{"formula": "UW2B6", "sg": "R-3m", "xc": "r2SCAN", "unit cell volume (hexagonal axes, 27 atoms) [Å³]": 263.0}
{"formula": "Hf2TaC3", "sg": "P-3m1", "xc": "PBEsol", "unit cell volume (Z = 1) [Å³]": 70.48}
{"formula": "CoGa2Se4", "sg": "I-4, No. 82", "xc": "r2SCAN", "unit cell volume (14 atoms) [Å³]": 334.6, "volume per atom [Å³]": 23.90}
{"formula": "α-beryllium chloride", "xc": "MS2", "unit cell volume (12 atoms) [Å³]": 304.6}